Calculated properties

r2SCAN+U predicts that Ruddlesden-Popper Sr3Fe2O6 (space group I4/mmm) has a vibrational entropy (50 K) of 15 J/(mol K), a vibrational entropy (100 K) of 66 J/(mol K), a vibrational entropy (200 K) of 170 J/(mol K), a vibrational entropy (298 K) of 255 J/(mol K), a vibrational entropy (600 K) of 428 J/(mol K) and a vibrational entropy (1000 K) of 564 J/(mol K).
r2SCAN meta-GGA gives Sr2Mn3Sb2O2 (space group I4/mmm) a vibrational entropy (50 K) of 33.3 J/(mol K), a vibrational entropy (100 K) of 104.4 J/(mol K), a vibrational entropy (200 K) of 221.4 J/(mol K), a vibrational entropy (298 K) of 302.4 J/(mol K), a vibrational entropy (600 K) of 452.7 J/(mol K) and a vibrational entropy (1000 K) of 566.1 J/(mol K).
r2SCAN meta-GGA gives tetragonal HfGeSe (space group P4/nmm, tetragonal) a vibrational entropy (50 K) of 8.1 J/(mol K), a vibrational entropy (100 K) of 32.1 J/(mol K), a vibrational entropy (200 K) of 73.2 J/(mol K), a vibrational entropy (298 K) of 100.8 J/(mol K), a vibrational entropy (600 K) of 151.8 J/(mol K) and a vibrational entropy (1000 K) of 189.6 J/(mol K).
r2SCAN meta-GGA gives YMoN3 (space group C2/c) a vibrational entropy (50 K) of 7.0 J/(mol K), a vibrational entropy (100 K) of 25.0 J/(mol K), a vibrational entropy (200 K) of 64.0 J/(mol K), a vibrational entropy (298 K) of 97.0 J/(mol K), a vibrational entropy (600 K) of 169.5 J/(mol K) and a vibrational entropy (1000 K) of 229.5 J/(mol K).
r2SCAN meta-GGA gives orthorhombic Al₂CaSe₂S₂ (space group Cccm, orthorhombic) a vibrational entropy (50 K) of 21.7 J/(mol K), a vibrational entropy (100 K) of 67.9 J/(mol K), a vibrational entropy (200 K) of 148.4 J/(mol K), a vibrational entropy (298 K) of 207.2 J/(mol K), a vibrational entropy (600 K) of 322.0 J/(mol K) and a vibrational entropy (1000 K) of 409.5 J/(mol K).
r2SCAN+U gives orthorhombic Al₂MnAsO₈ (space group Cmmm, orthorhombic) a vibrational entropy (50 K) of 2 J/(mol K), a vibrational entropy (100 K) of 18 J/(mol K), a vibrational entropy (200 K) of 80 J/(mol K), a vibrational entropy (298 K) of 149 J/(mol K), a vibrational entropy (600 K) of 317 J/(mol K) and a vibrational entropy (1000 K) of 460 J/(mol K).
r2SCAN+rVV10 predicts that monoclinic AuIn₅Te₈ (gold indium telluride) (space group C2, monoclinic) has a vibrational entropy (50 K) of 148 J/(mol K), a vibrational entropy (100 K) of 314 J/(mol K), a vibrational entropy (200 K) of 529 J/(mol K), a vibrational entropy (298 K) of 662 J/(mol K), a vibrational entropy (600 K) of 903 J/(mol K) and a vibrational entropy (1000 K) of 1081 J/(mol K).
r2SCAN+rVV10 predicts that triclinic AlGaZnTeSe₃ (space group P1, triclinic) has a vibrational entropy (50 K) of 33.6 J/(mol K), a vibrational entropy (100 K) of 91.7 J/(mol K), a vibrational entropy (200 K) of 184.1 J/(mol K), a vibrational entropy (298 K) of 246.4 J/(mol K), a vibrational entropy (600 K) of 364.0 J/(mol K) and a vibrational entropy (1000 K) of 452.2 J/(mol K).
r2SCAN+rVV10 gives monoclinic copper(II) tetrachlorogallate (CuGa2Cl8) (space group P2₁/c, monoclinic) a vibrational entropy (50 K) of 69 J/(mol K), a vibrational entropy (100 K) of 164 J/(mol K), a vibrational entropy (200 K) of 305 J/(mol K), a vibrational entropy (298 K) of 402 J/(mol K), a vibrational entropy (600 K) of 585 J/(mol K) and a vibrational entropy (1000 K) of 723 J/(mol K).
r2SCAN meta-GGA predicts that cubic Ba₆ZrO₈ (barium zirconium oxide) (space group Fm3̄m, cubic) has a vibrational entropy (50 K) of 61 J/(mol K), a vibrational entropy (100 K) of 165 J/(mol K), a vibrational entropy (200 K) of 342 J/(mol K), a vibrational entropy (298 K) of 470 J/(mol K), a vibrational entropy (600 K) of 716 J/(mol K) and a vibrational entropy (1000 K) of 903 J/(mol K).
r2SCAN meta-GGA predicts that hexagonal KSrBe₂B₂O₆F (space group P6₃/m, hexagonal) has a vibrational entropy (50 K) of 16 J/(mol K), a vibrational entropy (100 K) of 57 J/(mol K), a vibrational entropy (200 K) of 142 J/(mol K), a vibrational entropy (298 K) of 214 J/(mol K), a vibrational entropy (600 K) of 382 J/(mol K) and a vibrational entropy (1000 K) of 532 J/(mol K).
r2SCAN meta-GGA predicts that Mn5Ga6 (space group C2/m) has a vibrational entropy (50 K) of 30 J/(mol K), a vibrational entropy (100 K) of 117 J/(mol K), a vibrational entropy (200 K) of 265 J/(mol K), a vibrational entropy (298 K) of 366 J/(mol K), a vibrational entropy (600 K) of 552 J/(mol K) and a vibrational entropy (1000 K) of 691 J/(mol K).
r2SCAN meta-GGA predicts that orthorhombic scandium(III) sulfide (Sc2S3) (space group Pnma, orthorhombic) has a vibrational entropy (50 K) of 9.0 J/(mol K), a vibrational entropy (100 K) of 36.5 J/(mol K), a vibrational entropy (200 K) of 93.5 J/(mol K), a vibrational entropy (298 K) of 136.0 J/(mol K), a vibrational entropy (600 K) of 218.5 J/(mol K) and a vibrational entropy (1000 K) of 281.0 J/(mol K). Measurements on Sc2S3 (Fddd) find a standard entropy of 29.5 cal/(mol K) (298 K).
r2SCAN+U gives orthorhombic Sr₃AcFe₂O₈ (strontium actinium iron oxide) (space group Amm2, orthorhombic) a vibrational entropy (50 K) of 22 J/(mol K), a vibrational entropy (100 K) of 88 J/(mol K), a vibrational entropy (200 K) of 225 J/(mol K), a vibrational entropy (298 K) of 335 J/(mol K), a vibrational entropy (600 K) of 557 J/(mol K) and a vibrational entropy (1000 K) of 729 J/(mol K).
r2SCAN meta-GGA gives hexagonal Zn₂InGaO₅ (zinc indium gallium oxide) (space group P6₃/mmc, hexagonal) a vibrational entropy (50 K) of 11.7 J/(mol K), a vibrational entropy (100 K) of 44.1 J/(mol K), a vibrational entropy (200 K) of 117.0 J/(mol K), a vibrational entropy (298 K) of 180.0 J/(mol K), a vibrational entropy (600 K) of 316.8 J/(mol K) and a vibrational entropy (1000 K) of 426.6 J/(mol K).
r2SCAN meta-GGA predicts that beta-yttrium borohydride (Y(BH4)3) has a vibrational entropy (50 K) of 8 J/(mol K), a vibrational entropy (100 K) of 34 J/(mol K), a vibrational entropy (200 K) of 90 J/(mol K), a vibrational entropy (298 K) of 141 J/(mol K), a vibrational entropy (600 K) of 275 J/(mol K) and a vibrational entropy (1000 K) of 414 J/(mol K).
r2SCAN+rVV10 gives RbSrCl3 (space group Pnma) a vibrational entropy (50 K) of 44.0 J/(mol K), a vibrational entropy (100 K) of 99.5 J/(mol K), a vibrational entropy (200 K) of 174.5 J/(mol K), a vibrational entropy (298 K) of 222.0 J/(mol K), a vibrational entropy (600 K) of 307.5 J/(mol K) and a vibrational entropy (1000 K) of 371.0 J/(mol K).
r2SCAN meta-GGA predicts that orthorhombic CaBi₂SnO₈ (calcium bismuth tin oxide) (space group Cmmm, orthorhombic) has a vibrational entropy (50 K) of 19 J/(mol K), a vibrational entropy (100 K) of 68 J/(mol K), a vibrational entropy (200 K) of 170 J/(mol K), a vibrational entropy (298 K) of 256 J/(mol K), a vibrational entropy (600 K) of 438 J/(mol K) and a vibrational entropy (1000 K) of 584 J/(mol K).
r2SCAN+U gives trigonal MoSrSbO₆ (space group P3̄1c, trigonal) a vibrational entropy (50 K) of 17.1 J/(mol K), a vibrational entropy (100 K) of 54.0 J/(mol K), a vibrational entropy (200 K) of 126.0 J/(mol K), a vibrational entropy (298 K) of 187.2 J/(mol K), a vibrational entropy (600 K) of 321.3 J/(mol K) and a vibrational entropy (1000 K) of 430.2 J/(mol K).
r2SCAN meta-GGA predicts that columbite magnesium niobate (MgNb2O6) has a vibrational entropy (50 K) of 5.4 J/(mol K), a vibrational entropy (100 K) of 28.8 J/(mol K), a vibrational entropy (200 K) of 91.8 J/(mol K), a vibrational entropy (298 K) of 151.2 J/(mol K), a vibrational entropy (600 K) of 282.6 J/(mol K) and a vibrational entropy (1000 K) of 390.6 J/(mol K).
r2SCAN+U predicts that trigonal ZnInMoF₆ (zinc indium molybdenum fluoride) (space group P312, trigonal) has a vibrational entropy (50 K) of 43.2 J/(mol K), a vibrational entropy (100 K) of 102.6 J/(mol K), a vibrational entropy (200 K) of 202.5 J/(mol K), a vibrational entropy (298 K) of 276.3 J/(mol K), a vibrational entropy (600 K) of 422.1 J/(mol K) and a vibrational entropy (1000 K) of 534.6 J/(mol K).
r2SCAN meta-GGA gives triclinic Mn₂WSe₄ (manganese tungsten selenide) (space group P1, triclinic) a vibrational entropy (50 K) of 27.3 J/(mol K), a vibrational entropy (100 K) of 84.7 J/(mol K), a vibrational entropy (200 K) of 179.2 J/(mol K), a vibrational entropy (298 K) of 242.9 J/(mol K), a vibrational entropy (600 K) of 361.2 J/(mol K) and a vibrational entropy (1000 K) of 449.4 J/(mol K).
r2SCAN meta-GGA gives BiAlO3 (space group Pmc21) a vibrational entropy (50 K) of 9.5 J/(mol K), a vibrational entropy (100 K) of 28.0 J/(mol K), a vibrational entropy (200 K) of 65.5 J/(mol K), a vibrational entropy (298 K) of 99.0 J/(mol K), a vibrational entropy (600 K) of 173.0 J/(mol K) and a vibrational entropy (1000 K) of 233.5 J/(mol K).
r2SCAN meta-GGA predicts that pyrochlore Pt₂Tl₂O₇ has a vibrational entropy (50 K) of 21 J/(mol K), a vibrational entropy (100 K) of 65 J/(mol K), a vibrational entropy (200 K) of 151 J/(mol K), a vibrational entropy (298 K) of 226 J/(mol K), a vibrational entropy (600 K) of 388 J/(mol K) and a vibrational entropy (1000 K) of 521 J/(mol K).
r2SCAN+U gives orthorhombic iron uranate (FeUO4) (space group Pca2₁, orthorhombic) a vibrational entropy (50 K) of 9.0 J/(mol K), a vibrational entropy (100 K) of 33.6 J/(mol K), a vibrational entropy (200 K) of 87.6 J/(mol K), a vibrational entropy (298 K) of 132.6 J/(mol K), a vibrational entropy (600 K) of 225.6 J/(mol K) and a vibrational entropy (1000 K) of 299.4 J/(mol K).
r2SCAN+rVV10 predicts that BaCa2As2 (space group P-3m1) has a vibrational entropy (50 K) of 25.5 J/(mol K), a vibrational entropy (100 K) of 74.0 J/(mol K), a vibrational entropy (200 K) of 146.0 J/(mol K), a vibrational entropy (298 K) of 192.5 J/(mol K), a vibrational entropy (600 K) of 278.0 J/(mol K) and a vibrational entropy (1000 K) of 341.0 J/(mol K).
r2SCAN+rVV10 gives Ba2CrS3 (space group Pnma) a vibrational entropy (50 K) of 27.0 J/(mol K), a vibrational entropy (100 K) of 79.2 J/(mol K), a vibrational entropy (200 K) of 161.4 J/(mol K), a vibrational entropy (298 K) of 216.0 J/(mol K), a vibrational entropy (600 K) of 317.4 J/(mol K) and a vibrational entropy (1000 K) of 393.6 J/(mol K).
r2SCAN meta-GGA predicts that orthorhombic SrB₅O₇F₃ (space group Cmc2₁, orthorhombic) has a vibrational entropy (50 K) of 18 J/(mol K), a vibrational entropy (100 K) of 58 J/(mol K), a vibrational entropy (200 K) of 141 J/(mol K), a vibrational entropy (298 K) of 216 J/(mol K), a vibrational entropy (600 K) of 406 J/(mol K) and a vibrational entropy (1000 K) of 584 J/(mol K).
r2SCAN meta-GGA gives alpha-quartz beryllium fluoride (BeF2) (space group P3₁21, trigonal) a vibrational entropy (50 K) of 4.5 J/(mol K), a vibrational entropy (100 K) of 14.1 J/(mol K), a vibrational entropy (200 K) of 33.9 J/(mol K), a vibrational entropy (298 K) of 51.6 J/(mol K), a vibrational entropy (600 K) of 92.4 J/(mol K) and a vibrational entropy (1000 K) of 127.5 J/(mol K). As measured, it has a standard entropy of 53.35 J/(mol K) (quartz type, 298 K).
r2SCAN+rVV10 predicts that hexagonal K₆CdTe₄ (potassium cadmium telluride) (space group P6₃mc, hexagonal) has a vibrational entropy (50 K) of 107 J/(mol K), a vibrational entropy (100 K) of 246 J/(mol K), a vibrational entropy (200 K) of 420 J/(mol K), a vibrational entropy (298 K) of 527 J/(mol K), a vibrational entropy (600 K) of 716 J/(mol K) and a vibrational entropy (1000 K) of 856 J/(mol K).
r2SCAN+U predicts that orthorhombic rubidium manganate (Rb2MnO4) (space group Pnma, orthorhombic) has a vibrational entropy (50 K) of 35.0 J/(mol K), a vibrational entropy (100 K) of 88.2 J/(mol K), a vibrational entropy (200 K) of 163.8 J/(mol K), a vibrational entropy (298 K) of 216.3 J/(mol K), a vibrational entropy (600 K) of 322.0 J/(mol K) and a vibrational entropy (1000 K) of 407.4 J/(mol K).
r2SCAN meta-GGA gives La5Ru3Al2 (space group I213) a vibrational entropy (50 K) of 73 J/(mol K), a vibrational entropy (100 K) of 183 J/(mol K), a vibrational entropy (200 K) of 331 J/(mol K), a vibrational entropy (298 K) of 425 J/(mol K), a vibrational entropy (600 K) of 596 J/(mol K) and a vibrational entropy (1000 K) of 723 J/(mol K).